{"formula": "CoFe(010) slab", "sg": "No. 67", "case": "slab thickness = 7.9 Å", "xc": "LDA", "work function [eV]": 5.00}
{"formula": "Ca2BeN2", "sg": "C2/m", "xc": "AFQMC on cohesion (against r2SCAN)", "correction by AFQMC to the cohesive energy [eV per atom]": -0.20}